When LaCoSn2 (Cmcm) (element: Co) is calculated with r2SCAN, with a core hole, the average Co 2p3/2 binding energy (core-hole method) is 777.60 eV and the range of Co 2p3/2 core-level binding energies across sites is 0.00 eV.